First-principles data

| Crystal | Symmetry | Method | Theoretical absorption onset relative to the band gap [eV] | Optical absorption edge at 10 μm⁻¹ (direct transitions only) [eV] | Absorption coefficient at 589 nm from direct transitions [per μm] | Photovoltaic efficiency limit of a 0.5 μm film from direct optical transitions [%] |
|---|---|---|---|---|---|---|
| Rb2PoSe4 | C2/m | r²SCAN+rVV10 shifted to the HSE06 gap | 0.27 | 2.23 | 7.2 | 20.6 |